Computed values

Compound & Space group & Functional & Result \\
\hline
As$_5$La & P2$_1$/m & r2SCAN meta-GGA & ρ$_{calc}$ 5.83 g/cm3; energy above the convex hull of competing phases 27 meV per atom; E$_{coh}$ per atom 3.64 eV atom⁻¹; total DOS at the Fermi energy 0.02 per eV per atom \\
BiEuO$_4$ & P2/c & r2SCAN+rVV10 & ρ$_{calc}$ 8.72 g/cm3; energy above the convex hull of competing phases 12 meV per atom; E$_{coh}$ per atom 4.71 eV atom⁻¹ \\
CuGeInNi$_4$ & P4/mmm & r2SCAN meta-GGA & ρ$_{calc}$ 8.85 g/cm3; energy above the convex hull of competing phases 104 meV per atom; E$_{coh}$ per atom 4.21 eV atom⁻¹; total DOS at the Fermi energy 0.24 per eV per atom \\
MgNiSi & Cmcm & DFT (PBEsol) & ρ$_{calc}$ 4.62 g/cm3; total DOS at the Fermi energy 0.21 per eV per atom \\
NiSc$_5$Si$_2$ & Ama2 & r2SCAN meta-GGA & ρ$_{calc}$ 3.66 g/cm3; E$_{coh}$ per atom 4.87 eV atom⁻¹; total DOS at the Fermi energy 0.79 per eV per atom \\
Cu$_2$La & P6/mmm & r2SCAN meta-GGA & ρ$_{calc}$ 7.14 g/cm3; energy above the convex hull of competing phases -35 meV per atom; E$_{coh}$ per atom 4.10 eV atom⁻¹; total DOS at the Fermi energy 0.60 per eV per atom \\
CsLi$_2$Sn$_2$Tl$_2$ & R$\bar{3}$m & r2SCAN meta-GGA & ρ$_{calc}$ 6.10 g/cm3; energy above the convex hull of competing phases 41 meV per atom; E$_{coh}$ per atom 2.33 eV atom⁻¹; total DOS at the Fermi energy 0.25 per eV per atom \\
CoMoP$_2$ & P6$_3$/mmc & r2SCAN meta-GGA & ρ$_{calc}$ 6.90 g/cm3; energy above the convex hull of competing phases -13 meV per atom; E$_{coh}$ per atom 4.90 eV atom⁻¹; total DOS at the Fermi energy 0.45 per eV per atom \\
YB2C & Pbam & r2SCAN meta-GGA & ρ$_{calc}$ 4.73 g/cm3; energy above the convex hull of competing phases -8 meV per atom; E$_{coh}$ per atom 6.64 eV atom⁻¹; total DOS at the Fermi energy 0.20 per eV per atom \\
GeRu$_2$Ta & Fm$\bar{3}$m & DFT (PBEsol) & ρ$_{calc}$ 13.07 g/cm3; total DOS at the Fermi energy 1.35 per eV per atom \\
titanium trihydride & Fm$\bar{3}$m & r2SCAN meta-GGA & ρ$_{calc}$ 3.78 g/cm3; energy above the convex hull of competing phases 229 meV per atom; E$_{coh}$ per atom 3.10 eV atom⁻¹; total DOS at the Fermi energy 0.36 per eV per atom \\
CoK$_2$O$_4$Pb & C2 & r2SCAN meta-GGA & ρ$_{calc}$ 4.67 g/cm3; energy above the convex hull of competing phases 68 meV per atom; E$_{coh}$ per atom 3.95 eV atom⁻¹ \\
BaKOs$_4$P$_4$ & Cmmm & r2SCAN meta-GGA & ρ$_{calc}$ 8.76 g/cm3; energy above the convex hull of competing phases -13 meV per atom; E$_{coh}$ per atom 5.54 eV atom⁻¹; total DOS at the Fermi energy 0.40 per eV per atom \\
Hf3As2S4 & P-3m1 & r2SCAN+rVV10 & ρ$_{calc}$ 6.62 g/cm3; energy above the convex hull of competing phases 146 meV per atom; E$_{coh}$ per atom 5.65 eV atom⁻¹; total DOS at the Fermi energy 0.14 per eV per atom \\
Cr$_2$MnRe$_2$ & I4/mmm & DFT (PBE) & ρ$_{calc}$ 13.49 g/cm3; energy above the convex hull of competing phases 78 meV per atom; E$_{coh}$ per atom 5.50 eV atom⁻¹; total DOS at the Fermi energy 0.91 per eV per atom \\
Au$_2$LiTa$_2$W & C2/m & r2SCAN meta-GGA & ρ$_{calc}$ 15.77 g/cm3; energy above the convex hull of competing phases 109 meV per atom; E$_{coh}$ per atom 5.54 eV atom⁻¹; total DOS at the Fermi energy 0.60 per eV per atom \\